Calculated properties

## ZrTiPdIn [P4mm]
r2SCAN results
net moment: 0.19 μB/atom

## HfCuAl [P$\bar{6}$2m, No. 189]
r2SCAN results
unscreened plasma energy of free electrons: 2.17 eV
least unscreened plasma energy over polarisations: 2.09 eV
lowest plasmon: 15.90 eV
sunlight absorbed by an opaque piece: 42 %
daylight through a 10 nm film: 19 %
width of hyperbolic range: 0.00 eV